First-principles data

Task: estimate the r2SCAN result for Hf2ZrNi4As4 (space group Pm).
Answer: conventional cell volume 174.8 Å³ and number of atoms in the cell 11

Q: What does MACE-MPA-0 (machine-learned potential) give for Ni6Fe6CoMn3 (space group I4mm)?
A: The conventional cell volume is 371.5 Å³ and the number of formula units Z is 2.

Q: What does PET-OMat-S (machine-learned potential) give for ZnPtHfMg (space group P-42m)?
A: The conventional cell volume (16 atoms) is 276.8 Å³ and the volume per atom is 17.30 Å³.

Task: estimate the rMS-RPBEl result for ZrTaN2 (space group P-62m).
Answer: conventional cell volume (12 atoms) 138.4 Å³

Task: estimate the PBEsol result for Sr2CaI6 (space group P-62m).
Answer: conventional cell volume 314.1 Å³ and number of atoms in the cell 9

Q: What does PBEsol give for Sn2CuAg (space group P-3m1)?
A: The conventional cell volume is 244.0 Å³ and the number of formula units Z is 3.

Task: estimate the r2SCAN result for Cu2As2O7 (space group C2/m).
Answer: conventional cell volume (22 atoms) 272.4 Å³ and volume per atom 12.38 Å³

Task: estimate the PBEsol result for Y5W2S12 (space group C2/m).
Answer: conventional cell volume 836.3 Å³ and number of formula units Z 2

Task: estimate the vdW-DF result for HgCdI4 (space group P-4m2).
Answer: conventional cell volume 279.5 Å³ and number of atoms in the cell 6

Task: estimate the PET-OMAD-S (machine-learned potential) result for α-Sn (space group Fd-3m).
Answer: conventional cell volume (8 atoms) 278.3 Å³

Q: What does r2SCAN give for Ti3Sc5N8 (space group R-3m)?
A: The conventional cell volume (hexagonal axes, Z = 3) is 505.9 Å³ and the volume per atom is 10.54 Å³.

Q: What does r2SCAN give for Sn3Zn5P6Te2 (space group I-43m)?
A: The conventional cell volume (64 atoms) is 1531 Å³.

Task: estimate the r2SCAN result for RuTi5 (space group P4/mmm).
Answer: conventional cell volume 97.98 Å³ and number of formula units Z 1

Q: What does optB88-vdW give for CO2 (space group P42/mnm)?
A: The conventional cell volume (Z = 2) is 82.23 Å³.

Q: What does SevenNet-0 (machine-learned potential) give for gamma-Si3N4 (space group Fd-3m)?
A: The conventional cell volume is 472.8 Å³ and the number of atoms in the cell is 56.

Task: estimate the r2SCAN result for Cr4Fe2TeS7 (space group R3m).
Answer: conventional cell volume (hexagonal axes) 774.5 Å³ and number of formula units Z 3

Q: What does PBEsol give for AgLaSb2 (space group P4/nmm)?
A: The conventional cell volume (8 atoms) is 204.4 Å³.

Q: What does rigid-ion Morse (force field) give for ZnMgGe2O6 (space group R3)?
A: The conventional cell volume (hexagonal axes, 30 atoms) is 294.8 Å³ and the volume per atom is 9.826 Å³.

Task: estimate the MACE-MPA-0 (machine-learned potential) result for L12 Ir3Zr.
Answer: conventional cell volume 63.52 Å³, number of formula units Z 1 and volume per atom 15.88 Å³

Q: What does r2SCAN give for TaRbS3 (space group P63mc)?
A: The conventional cell volume (Z = 2) is 268.6 Å³.

Q: What does r2SCAN give for Al3Cu (space group Pm-3m)?
A: The conventional cell volume is 58.96 Å³ and the number of atoms in the cell is 4.

Task: estimate the PBEsol result for Fe6NbGe6 (space group P6/mmm).
Answer: conventional cell volume 166.2 Å³, number of atoms in the cell 13 and volume per atom 12.78 Å³

Q: What does r2SCAN give for ZnGa5 (space group Cmmm)?
A: The conventional cell volume (Z = 2) is 206.0 Å³.

Q: What does PBEsol give for Bi2Lu2Cs2S (space group I4/mmm)?
A: The conventional cell volume (14 atoms) is 509.5 Å³.

Q: What does r2SCAN+rVV10 give for Bi4Se4TeS (space group C2/m)?
A: The conventional cell volume is 592.3 Å³ and the number of formula units Z is 2.

Task: estimate the LDA result for α-quartz SiO2 (space group P3121).
Answer: conventional cell volume (9 atoms) 103.3 Å³

Q: What does PBEsol+D3 give for ZnCdTe2 (space group P3m1)?
A: The conventional cell volume is 119.5 Å³ and the number of formula units Z is 1.

Q: What does r2SCAN+rVV10 give for DyLiO2 (space group Pnma)?
A: The conventional cell volume (Z = 4) is 196.3 Å³ and the volume per atom is 12.27 Å³.

Q: What does r2SCAN give for Bi2LuO4Br (space group P4/mmm)?
A: The conventional cell volume (Z = 1) is 136.8 Å³ and the volume per atom is 17.10 Å³.

Q: What does AM05 give for Zn3Pb2S2Se3 (space group Imm2)?
A: The conventional cell volume is 529.2 Å³ and the number of formula units Z is 2.

Q: What does HSEsol give for Mg3S2O12Se (space group I41/amd)?
A: The conventional cell volume is 749.5 Å³ and the number of formula units Z is 4.

Task: estimate the PBEsol result for NbTaLi2O6 (space group R3).
Answer: conventional cell volume (hexagonal axes) 332.3 Å³ and number of formula units Z 3